CaLuRh4 [F-43m], wavelength: 633, thickness: 10 | PBEsol | smallest principal plasma frequency ħω_p: 4.52 eV | optical reflectivity at a wavelength of 633 nm: 74 % | −ε′/ε″ (633 nm): 0.87 | color coordinate L*: 85 | CIELAB a*: 3 | b* component in CIE L*a*b* color space: 7
tetragonal SrCd₄ [I4/mmm, no. 139], wavelength: 300, thickness: 10 | PBEsol | smallest principal plasma frequency ħω_p: 6.13 eV | ωp,mid/ωp,max (principal values): 1 | optical reflectivity at a wavelength of 300 nm: 59 % | −ε′/ε″ (300 nm): 1.07 | color coordinate L*: 82 | CIELAB a*: 14
trigonal Ta₂SiCS₄ [P3̄m1, no. 164] | r2SCAN+rVV10 | smallest principal plasma frequency ħω_p: 0.17 eV | solar absorptance of a flat surface: 60 % | −ε′/ε″ (633 nm): 0.00 | optical reflectivity at a wavelength of 633 nm: 21 %
tetragonal Hg₂Cd [I4/mmm, no. 139], wavelength: 413, thickness: 10 | r²SCAN | smallest principal plasma frequency ħω_p: 7.36 eV | ωp,mid/ωp,max (principal values): 0.85 | optical reflectivity at a wavelength of 413 nm: 70 % | −ε′/ε″ (413 nm): 0.73 | color coordinate L*: 89 | CIELAB a*: 1
cubic MgNi₂Sb [Fm3̄m, no. 225] | r²SCAN | smallest principal plasma frequency ħω_p: 5.72 eV | solar absorptance of a flat surface: 44 % | −ε′/ε″ (633 nm): 0.00 | optical reflectivity at a wavelength of 633 nm: 55 % | light transmittance τv of a layer of thickness 10 nm under daylight illumination: 18 % | reflectance difference between polarizations at 633 nm: 0 points
CaInSn2 [P4/mmm], wavelength: 633, thickness: 10 | PBE | smallest principal plasma frequency ħω_p: 6.89 eV | optical reflectivity at a wavelength of 633 nm: 78 % | −ε′/ε″ (633 nm): 1.30 | color coordinate L*: 91 | CIELAB a*: -1 | b* component in CIE L*a*b* color space: 1
Li2Sb [P-62m], wavelength: 555, thickness: 10 | PBEsol | smallest principal plasma frequency ħω_p: 0.84 eV | ωp,mid/ωp,max (principal values): 0.10 | optical reflectivity at a wavelength of 555 nm: 47 % | −ε′/ε″ (555 nm): 0.00 | color coordinate L*: 73 | CIELAB a*: -2
cubic SrMo₂O₆ [Fm3̄m, no. 225] | r²SCAN | smallest principal plasma frequency ħω_p: 5.21 eV | solar absorptance of a flat surface: 34 % | −ε′/ε″ (633 nm): 4.69 | optical reflectivity at a wavelength of 633 nm: 82 % | light transmittance τv of a layer of thickness 10 nm under daylight illumination: 96 % | reflectance difference between polarizations at 633 nm: 0 points
rhombohedral Rb₃C₆H₂ [R3̄m, no. 166] | r2SCAN+rVV10 | smallest principal plasma frequency ħω_p: 0.72 eV | solar absorptance of a flat surface: 57 % | −ε′/ε″ (1064 nm): 4.30 | optical reflectivity at a wavelength of 1064 nm: 62 % | light transmittance τv of a layer of thickness 10 nm under daylight illumination: 97 % | reflectance difference between polarizations at 1064 nm: 86 points
trigonal Hg₃IrF₆ [P3̄1m, no. 162] | r²SCAN | smallest principal plasma frequency ħω_p: 1.03 eV | solar absorptance of a flat surface: 39 % | −ε′/ε″ (633 nm): 3.92 | optical reflectivity at a wavelength of 633 nm: 64 % | reflectance difference between polarizations at 633 nm: 81 points
ZnBN [R-3m] | r2SCAN+rVV10 | smallest principal plasma frequency ħω_p: 0.29 eV | solar absorptance of a flat surface: 49 % | −ε′/ε″ (633 nm): 0.00 | optical reflectivity at a wavelength of 633 nm: 16 %
rhombohedral Ca₃La₂Zn₅Se₄ [R3̄m, no. 166], wavelength: 633, thickness: 10 | r²SCAN | smallest principal plasma frequency ħω_p: 0.33 eV | optical reflectivity at a wavelength of 633 nm: 39 % | −ε′/ε″ (633 nm): 0.00 | color coordinate L*: 68 | CIELAB a*: 0.00 | b* component in CIE L*a*b* color space: 9